Crystal  Symmetry  Case  Method  Remark  Result
BaAg2Al2  P4/nmm  -  r2SCAN  -  width of hyperbolic range 0.00 eV; mean interband ε2 from 800 to 2500 nm 36
SrZn2InSn  I4mm, no. 107  -  r2SCAN  -  colour CIELAB (L*) 80; colour CIELAB (a*) -1; colour CIELAB (b*) -2; colour CIELAB (C*) 2
VFe2Ni9  P4/mmm  -  r2SCAN  -  resistivity times mean free path along worst axis 179 ×10⁻¹⁶ Ω m²
C2H10F4MoN2O2  P-1, no. 2  -  r²SCAN+U+rVV10  -  mean Bader charge (N) -1.16 e; mean Bader charge (H) 0.35 e; mean Bader charge (Mo) 2.96 e; mean Bader charge (C) 0.30 e; mean Bader charge (O) -0.89 e; mean Bader charge (F) -0.73 e
B8 magnesium telluride  -  magnesium-site chromium (Cr_Mg), 1 out of 24  rMS-RPBEl  -  net spin moment of the cell 4.001 μB; largest spin moment on one atom 3.825 μB
Nb2GaC(0001) (P63/mmc) on Sc2Si2O7(110) (C2/m)  -  -  r²SCAN+rVV10  this method failed a lab check: work of separation  work of separation 1.72 J/m²
Y3Cu2Ag  P4/mmm, no. 123  -  r2SCAN  -  volume 21.8 Å³ per atom
tetragonal potassium hexachlorostannate(IV)  -  p-type conduction  HSE06 + SOC  -  Seebeck coefficient at 900 K (doping 1e+18 per cm³) 836 μV/K; Seebeck coefficient at 900 K (doping 1e+19 per cm³) 638 μV/K; Seebeck coefficient at 900 K (doping 1e+20 per cm³) 440 μV/K; Seebeck coefficient at 900 K (doping 1e+21 per cm³) 244 μV/K
CsRb4P4  C2/m, no. 12  -  HSE06  -  sizes of the largest moments within atomic spheres (P) 0.11 μB
Mg2Ni3O6  C2/m, no. 12  -  r2SCAN  the magnetic order is undecided  largest atomic moment 1.60 μB; magnetisation 0.00 T; lead of parallel spins over the best other order -1 meV per magnetic atom
scheelite-type calcium molybdenum oxide  -  molybdenum-on-calcium antisite defect (Mo_Ca)  r²SCAN with HSE06 band edges  further charges may be stable  transition level above valence band (+1/0) 3.99 eV; transition level below conduction band (+1/0) 0.89 eV
LiBiP2O7  P21, no. 4  -  HSE06  -  computed band gap 5.80 eV
MgAg6Al2  C2/c, no. 15  -  r2SCAN  -  electrons per atom (filled shells, Ag 4d) 9.8; band centre from the Fermi level (filled shells, Ag 4d) -5.52 eV; electrons per atom (filled shells, Al 3p) 2.7; band centre from the Fermi level (filled shells, Al 3p) -3.68 eV
Y4Hf3O12  P-1, no. 2  oxygen-site nitrogen (N_O), Wyckoff position 2i (0.48, 0.12, 0.41)  r²SCAN with HSE06 band edges  -  zero phonon line (electron capture at charge 0) 3.90 eV; relaxation energy (electron capture at charge 0) 1.28 eV; mean phonon energy (electron capture at charge 0) 48 meV; lower bound on the Huang Rhys factor (electron capture at charge 0) 26.9; emission peak if radiative (electron capture at charge 0) 2.62 eV
YCo2Ga2  P4/nmm  (100) surface, 6.0 Å film  PBEsol  -  mean distance to the nearest neighbour 2.405 Å; distance between the film's outermost nuclei 4.301 Å; shortest distance between two atoms 2.236 Å
In3GaBi  P21/m, no. 11  -  r²SCAN+rVV10  -  elastic constant (C46) -8.7 GPa
Ru2ZnSn  Fm-3m, no. 225  -  r2SCAN  -  log moment slope with log volume 3.25; hydrostatic bulk modulus 202 GPa
a-La2O3  -  lanthanum-site gadolinium (Gd_La)  HSE06  this method missed its lab check; a learned potential made the glass  standard deviation over sites of the vertical level above valence band (charge +1 to 0) 0.30 eV
tetragonal scheelite bismuth orthovanadate  I41/a, no. 88  oxygen self-interstitial (O_i)  r²SCAN with HSE06 band edges  further charges may be stable  zero phonon line (hole capture at charge -1) 1.99 eV; relaxation energy (hole capture at charge -1) 1.95 eV
Ba2Nb5O9(001) (P4/mmm) on BeTe(110) (F-43m)  -  -  r²SCAN+rVV10  -  shortest distance across 3.56 Å; interface dipole -1.21 eV
Zr3CoZn  Cmcm  -  r2SCAN  -  largest atomic moment 1.70 μB; magnetisation 0.00 T; size of the spin polarisation at Fermi level 0.00 %; lead of parallel spins over the best other order -27 meV per magnetic atom
LaHS2  P21/m, no. 11  -3% uniaxial strain parallel to [100]  HSE06  without LO-TO splitting  highest zone-center phonon frequency 2707 cm⁻¹
NaLa2TlTe4  P2/m, no. 10  -  r²SCAN50  -  computed widest gap near the Fermi level 3.518 eV; computed gap between filled and empty levels 3.518 eV
Y2IrCu3Ge4  P-4m2  -  r2SCAN  -  states at Fermi level with spin-orbit coupling 0.34 per eV per atom
W5Al  C2/m, no. 12  -  PBEsol  -  bulk modulus 273 GPa
Y11Ta5O28  Pm, no. 6  -  HSE06  -  computed band gap 1.93 eV
Cs3TbTm2Te6  C2/m, no. 12  -  HSE06  4f levels left out  computed band gap 1.90 eV
Rh5Ru  P4/mmm, no. 123  -  r2SCAN  -  formation energy 0.01 eV per atom
LiV3O6(TeO3)2  P-1, no. 2  -  r²SCAN shifted to the HSE06 gap  -  onset of direct absorption at 1 per μm 3.17 eV; computed onset above band gap 0.06 eV; onset of direct absorption at 10 per μm 3.28 eV; direct absorption at 589 nm 0.00 per μm; efficiency of an ideal solar cell 0.5 μm thick by direct absorption 3.0 %
ordered TlI0.5Br0.5  P4/mmm, no. 123  -  r²SCAN+rVV10  -  formation energy -0.79 eV per atom
CuHf2S4  Fd-3m  -  r2SCAN  -  interband ε2 (0.5 eV) 6.3; interband ε2 (0.75 eV) 1.9; interband ε2 (1 eV) 1.7; interband ε2 (1.25 eV) 2.1; interband ε2 (1.5 eV) 0.44; interband ε2 (2 eV) 5.1
olivine-type beryllium aluminum oxide  -  600 K  r2SCAN  -  frequency below which heat is carried in 100 nm grains (50%) 196 cm-1; frequency below which heat is carried in 100 nm grains (90%) 461 cm-1